Formula, Symmetry, Functional, Result
Ta₂La₄Na₂S₁₁O, P1, MACE-MPA-0+D3(BJ) (machine-learned potential), unit-cell volume 436.7 Å³; number of formula units Z 1; volume per atom 21.83 Å³
intermetallic AuAgPd₂In, Cm, PBEsol, cell volume V 167.7 Å³; number of formula units Z 2; volume per atom 16.77 Å³
lithium yttrium tantalum oxide Li₄YTaO₆, C2, PBEsol, unit-cell volume 243.1 Å³; number of formula units Z 2
Nb₄GePN₂, P-6m2, WC, unit-cell volume (Z = 1) 108.5 Å³; volume per atom 13.56 Å³
strontium lead selenide Sr₃PbSe₄, I4/mmm, r2SCAN+rVV10, unit cell volume 481.1 Å³; number of atoms in the cell 16
intermetallic TaNb₃Ru₆, Amm2, r2SCAN, unit cell volume 312.6 Å³; number of atoms in the cell 20
AlWMo2, P2/m, r2SCAN, unit cell volume (Z = 1) 62.07 Å³; volume per atom 15.52 Å³
YSc2In2N5, C2/m, PBEsol, volume of the conventional unit cell (Z = 2) 247.4 Å³